## Cu5Zn4Te3O18 (space group C2/c)
r²SCAN results
magnetization M: 0.00 μ_B/atom

## Li2GeSe3 (space group Cmc21)
r²SCAN results
magnetization M: 0.00 μ_B/atom

## VUSr2O6 (space group P21/c)
r²SCAN+U results
magnetization M: 0.00 μ_B/atom

## Mg3K2SiP4 (space group Ibam)
r²SCAN results
magnetization M: 0.00 μ_B/atom

## CdCu2SiTe4 (space group I-42m)
B3LYP results
magnetization M: 0.00 μ_B/atom

## HfTm2Sb6 (space group P-62m)
PBEsol results
remark: 4f moments left out
magnetization M: 0.00 μ_B/atom

## D019 GaFe3, -2% [0001] uniaxial strain
r²SCAN results
magnetization M: 1.77 μ_B/atom

## CsCl-type PdSc
r²SCAN results
magnetization M: 0.00 μ_B/atom

## HfYLaBaO6 (space group P21)
r²SCANh results
magnetization M: 0.00 μ_B/atom

## RhGaF6 (space group Imma)
r²SCAN results
magnetization M: 0.00 μ_B/atom

## BiSr2I (space group R-3m)
r²SCAN+rVV10 results
magnetization M: 0.00 μ_B/atom

## Y6NiRu5 (space group Cmmm)
r²SCAN results
magnetization M: 0.00 μ_B/atom

## TiCdInCl6 (11-20) surface (space group P312), 6.6 Å thick layer
HSE06 results
magnetization M: 0.11 μ_B/atom

## Yb2Se3 (space group Fddd)
r²SCAN+rVV10 results
magnetization M: 0.00 μ_B/atom

## Sn5Te6 (space group R-3m)
r²SCAN+rVV10 results
magnetization M: 0.00 μ_B/atom

## Fe2Pb2OS2F2 (space group I4/mmm), under an applied pressure of 6 GPa
PBEsol results
remark: doubtful: two programs disagree under PBEsol
magnetization M: 0.64 μ_B/atom